Task: estimate the r²SCAN result for Cu2In2Se3S (C2, No. 5).
Answer: volume of the unit cell 378.4 Å³, number of atoms in the cell 16 and volume per atom 23.65 Å³

Q: What does PBE give for BaAg2TiSe4 (I222)?
A: The volume of the unit cell (Z = 2) is 452.4 Å³ and the volume per atom is 28.28 Å³.